Calculated properties

Task: estimate the r2SCAN result for LaZn2Al6 [P4/mmm].
Answer: mean Bader charge (La) 1.38 e, mean Bader charge (Zn) -1.23 e and mean Bader charge (Al) 0.18 e

Task: estimate the r2SCAN+U result for CsFeBP3O11 [Pnma].
Answer: electron density of states mass 15 m_e, effective density of conduction states at 300 K 1.4e+21 per cm³, distance to the next conduction band of its spin 0.00 eV, hole mass 5.0 m_e, hole density of states mass 6.9 m_e and effective density of valence states at 300 K 4.5e+20 per cm³

Task: estimate the HSE06 + SOC result for free carriers (electrons) in C8H4N4O2Pb [C2221] (remark: The electrons are so heavy that they may hop rather than move in bands, which the calculation assumes).
Answer: Seebeck coefficient at 900 K (doping 1e+18 per cm³) -788 μV/K, Seebeck coefficient at 900 K (doping 1e+19 per cm³) -590 μV/K, Seebeck coefficient at 900 K (doping 1e+20 per cm³) -391 μV/K and Seebeck coefficient at 900 K (doping 1e+21 per cm³) -191 μV/K

Q: What does HSEsol give for NbGa [Cmcm]?
A: The lowest optical phonon at the zone centre (negative if imaginary) is 95.89 cm⁻¹.

Task: estimate the HSE06 result for Ba4Al5SiAsO12 [I-4].
Answer: theoretical band gap 2.2 eV

Q: What does r2SCAN give for BaSr2Al5 [P63/mmc]?
A: The permittivity at 633 nm (ε1) is -2.2 and the permittivity at 633 nm (ε2) is 21.

Task: estimate the r2SCAN+rVV10 result for KSbOSe [Cc].
Answer: energy of formation -1.2 eV/atom

Task: estimate the r2SCAN result for Zn4Ga7Al [P-3m1].
Answer: field gradient Vzz (Al) -1.99 ×10²¹ V/m², field gradient's asymmetry (Al) 0.00, quadrupole coupling size (Al) 7.04 MHz and highest NQR line (Al) 2.11 MHz